With DFT-r2SCAN, we obtain for Ti2FeNi [P4/mmm, tetragonal] a R(450 nm) of 49 %, a R(550 nm) of 48 %, a R(633 nm) of 50 % and a R(650 nm) of 50 %.
Calculations on Mo3Fe [Cmmm, orthorhombic] with DFT-r2SCAN yield a R(450 nm) of 57 %, a R(550 nm) of 60 %, a R(633 nm) of 63 % and a R(650 nm) of 63 %.